Simulation summary

We ran r2SCAN on W4TiSi10 (I4/mmm, no. 139) and found that its energy above hull is 30 meV/atom, its cohesive energy is 5.88 eV/atom, its states at Fermi level is 0.17 per eV per atom, its unenhanced Sommerfeld coefficient is 6.0 mJ/(mol K²), its density is 8.72 g/cm³ and its formation energy with spin-orbit coupling is -0.310 eV/atom. When Co3ScAs2 (C2/m, no. 12) is calculated with r2SCAN, the energy above hull is 105 meV/atom, the cohesive energy is 4.49 eV/atom, the states at Fermi level is 0.57 per eV per atom, the unenhanced Sommerfeld coefficient is 7.98 mJ/(mol K²) and the density is 7.60 g/cm³. When AlW3 (Pm-3n, no. 223) is calculated with r2SCAN, the energy above hull is 0.0 meV/atom, the cohesive energy is 6.96 eV/atom, the states at Fermi level is 0.39 per eV per atom, the unenhanced Sommerfeld coefficient is 3.64 mJ/(mol K²), the density is 15.63 g/cm³ and the formation energy with spin-orbit coupling is -0.064 eV/atom. We ran r2SCAN on Y2MnIr4Ga3 (P-4m2) and found that its energy above hull is 26 meV/atom, its cohesive energy is 5.61 eV/atom, its states at Fermi level is 0.36 per eV per atom, its unenhanced Sommerfeld coefficient is 8.6 mJ/(mol K²), its density is 11.21 g/cm³ and its formation energy with spin-orbit coupling is -0.745 eV/atom. When Sn4InMg3Sr2 (P-4m2, no. 115) is calculated with r2SCAN, the energy above hull is 46 meV/atom, the cohesive energy is 2.86 eV/atom, the states at Fermi level is 0.18 per eV per atom, the unenhanced Sommerfeld coefficient is 4.2 mJ/(mol K²), the density is 4.87 g/cm³ and the formation energy with spin-orbit coupling is -0.440 eV/atom. When La2RhAs2 (P63/mmc) is calculated with r²SCAN+rVV10, the energy above hull is 50 meV/atom, the cohesive energy is 5.53 eV/atom, the states at Fermi level is 0.68 per eV per atom, the unenhanced Sommerfeld coefficient is 7.95 mJ/(mol K²) and the density is 7.11 g/cm³. We ran r²SCAN+rVV10 on Ni2Ac2I (P-6m2, no. 187) and found that its energy above hull is 0.0 meV/atom, its cohesive energy is 4.53 eV/atom, its states at Fermi level is 0.78 per eV per atom, its unenhanced Sommerfeld coefficient is 9.20 mJ/(mol K²), its density is 8.28 g/cm³ and its formation energy with spin-orbit coupling is -0.738 eV/atom. We ran r2SCAN on Au4Pd3Sc2 (C2/m, no. 12) and found that its energy above hull is 38 meV/atom, its cohesive energy is 4.49 eV/atom, its states at Fermi level is 0.47 per eV per atom, its unenhanced Sommerfeld coefficient is 9.90 mJ/(mol K²), its density is 13.09 g/cm³ and its formation energy with spin-orbit coupling is -0.717 eV/atom.